| Crystal | Symmetry | Method | Result |
|---|---|---|---|
| CaYAgTe3 | Pnma, no. 62 | r2SCAN+rVV10 | conventional cell volume 709.9 Å³; number of atoms in the cell 24; volume per atom 29.58 Å³ |
| Ge2H2Cl4 | P2_1/c, no. 14 | DFT (LDA) | conventional cell volume 319.9 Å³; number of atoms in the cell 16; volume per atom 19.99 Å³ |
| Cu2Sb | Fm-3m | DFT-PBEsol | conventional cell volume (Z = 4) 213.6 Å³; volume per atom 17.80 Å³ |
| InN | P-6m2 | GFN1-xTB (tight binding) | conventional cell volume (2 atoms) 30.49 Å³; volume per atom 15.24 Å³ |
| ordered ZnS0.2Se0.8 | R3m, no. 160 | PBEsol+D3(BJ) | conventional cell volume (hexagonal axes) 633.7 Å³; number of atoms in the cell 30 |
| GeC3O8 | C2 | AM05 | conventional cell volume (Z = 2) 215.6 Å³ |
| AgCd2AlS4 | I-42m, no. 121 | PET-MAD-S 1.6 (machine-learned potential) | conventional cell volume (16 atoms) 371.6 Å³ |
| In4NP2As | R3m, no. 160 | MACE-MPA-0 (machine-learned potential) | conventional cell volume (hexagonal axes, Z = 3) 586.5 Å³; volume per atom 24.44 Å³ |
| MgZn2CoTe4 | I-42m | DFT-r2SCAN | conventional cell volume 471.2 Å³; number of formula units Z 2; volume per atom 29.45 Å³ |
| L12 AuCu3 | - | DFT-PBE | conventional cell volume (Z = 1) 54.02 Å³; volume per atom 13.50 Å³ |
| IrCu2 | P-3m1, no. 164 | PET-MAD-S 1.6 (machine-learned potential) | conventional cell volume 38.02 Å³; number of formula units Z 1 |
| ordered GeTe0.5Se0.5 | Pm, no. 6 | PET-OMAD-S (machine-learned potential) | conventional cell volume 98.62 Å³; number of atoms in the cell 4 |
| BaMg3Pt2 | C2/m, no. 12 | DFT-r2SCAN | conventional cell volume (Z = 6) 817.9 Å³; volume per atom 22.72 Å³ |
| rhombohedral Sb | R-3m | PET-OMat-S (machine-learned potential) | conventional cell volume (hexagonal axes, 6 atoms) 192.3 Å³; volume per atom 32.04 Å³ |
| Hf6Fe16Si7 | Fm-3m, no. 225 | DFT-r2SCAN | conventional cell volume (116 atoms) 1543 Å³; volume per atom 13.30 Å³ |
| Nb2AlC | R3m, no. 160 | DFT-r2SCAN | conventional cell volume (hexagonal axes) 174.6 Å³; number of formula units Z 3 |
| C11H11ClO3 | P2_1, no. 4 | r2SCAN+rVV10 | conventional cell volume (52 atoms) 512.7 Å³ |
| ZrTiSi4 | C2/m, no. 12 | SevenNet-0 (machine-learned potential) | conventional cell volume 373.4 Å³; number of formula units Z 4; volume per atom 15.56 Å³ |
| ordered Ta0.5Nb0.5MoC2 | Cm, no. 8 | PET-OMAD-S (machine-learned potential) | conventional cell volume 171.5 Å³; number of atoms in the cell 16 |
| ZnInAlO4 | P2/m | r2SCAN+rVV10 | conventional cell volume (Z = 2) 155.4 Å³ |
| In4NPAs2 | P-4m2, no. 115 | DFT (LDA) | conventional cell volume (Z = 1) 183.9 Å³ |
| RaCu2SnTe4 | P3_121, no. 152 | r2SCAN+rVV10 | conventional cell volume 783.4 Å³; number of atoms in the cell 24 |
| Sr15Co2Sc2Ti6O35 | P1, no. 1 | DFT-r2SCAN | conventional cell volume 777.0 Å³; number of formula units Z 1 |
| CsLa2I4Cl | I4/mcm, no. 140 | HSE06+D3 | conventional cell volume 1133 Å³; number of formula units Z 4; volume per atom 35.41 Å³ |